First-principles data

At the r2SCAN level, ScZr3Ti2 (space group P-62m) shows a single-crystal elastic constant C11 of 134 GPa, a single-crystal elastic constant C12 of 62.4 GPa, a single-crystal elastic constant C13 of 56.0 GPa, a single-crystal elastic constant C33 of 152 GPa and a single-crystal elastic constant C44 of 36.3 GPa.
At the r²SCAN+rVV10 level, LaMg3As3 (space group R-3) shows a hole effective mass in the ab plane of 1.1 m0 and a hole effective mass along c of 0.21 m0.
According to r²SCAN with HSE06 band edges, O on S's site in Ga2S3 (space group Imm2) (site 2a at 0 0 0.24) has a donor level (0/1+) above E_v of 0.20 eV, a donor ionization energy (0/1+) of 2.39 eV, a transition level (2-/0) above E_v of 2.56 eV and a transition level (2-/0) below E_c of 0.03 eV.
At the r²SCAN+SOC level, AgPtAsS2 (space group Cmc21) (remark: The undoped crystal's own electrons and holes change the coefficient by 10 μV/K or more up to 10¹⁸ per cm³ at 300 K, up to 10¹⁹ at 600 K and up to 10²⁰ at 900 K, and the second set's often at heavier doping and lower temperature too. Those values, of which some even have their sign reversed, hang on the gap, and on giving electrons and holes the same relaxation time. r2SCAN usually makes a gap too narrow. HSE06 gives these bands a gap of 0.69 eV) shows an a-axis Seebeck coefficient α_a (undoped, T = 900 K) of -42 uV/K, a thermopower S (undoped, b direction, 300 K) of -149 uV/K, a thermopower S (undoped, b direction, 600 K) of -128 uV/K and a thermopower S (undoped, b direction, 900 K) of -120 uV/K.
At the r²SCAN+rVV10 level, copper indium selenide (CuInSe2) (space group P-4m2) shows an electric field gradient V_zz at Cu of -0.51 ×10²¹ V/m², a η_Q(Cu) of 0.00, a magnitude of C_Q(Cu) of 2.72 MHz, a position of the highest-frequency peak in the copper NQR spectrum of 1.36 MHz, an electric field gradient V_zz at In of -0.71 ×10²¹ V/m² and a η_Q(In) of 0.00.
According to HSE06, Cu3BiSe4 (space group C2/m) has a theoretical band gap of 0.00 eV.
According to r2SCAN, Mg6PtGa (space group I4/mmm) has a Pt 5d PDOS at E_F (states/eV/Pt atom) of 0.16, a Ga 4s PDOS at E_F (states/eV/Ga atom) of 0.10 and a Ga 4p PDOS at E_F (states/eV/Ga atom) of 0.45.
At the HSE06+BSE level, NaGeO6I (space group P312) (under biaxial strain of -3% in the (0001) plane) shows a binding energy E_bind of the lowest momentum-direct exciton of 1.595 eV, a photon energy of the first optically allowed exciton resonance of 4.602 eV and a refractive index at 589 nm including excitonic effects of 1.840.
According to r²SCAN+U, iron tetrapolyvanadate (Fe2V4O13) (space group P21/c) has a bulk elastic modulus of 40 GPa.
At the r2SCAN level, B2 VMn shows a C_abs/V of a small sphere in water (400–700 nm) of 9.5 μm²/μm³ and a C_abs/V of a small sphere in water (700–1350 nm) of 5.7 μm²/μm³.
At the r2SCAN level, CeAm2N3 (space group Immm) shows a cell volume per atom of 15.9 Å³/atom.
According to r2SCAN, Ti2PtGe2 (space group C2/m) has a product of resistivity and electron mean free path along the least favourable axis of 30.5 ×10⁻¹⁶ Ω m².